Compound; Theory; Remark; Calculated gap with tail states [eV]
a-Al₂O₃-MgO-La₂O₃-SiO₂ (molar ratio 50.4:27.6:12.2:9.8); HSE06; a learned potential made the glass; 5.179
a-Al₂O₃-SiO₂-Ta₂O₅ (molar ratio 47.3:47.3:5.3); HSE06; a learned potential made the glass; 5.503
a-MgO-Al₂O₃-SiO₂ (molar ratio 69.9:20.5:9.6); HSE06; a learned potential made the glass; 4.762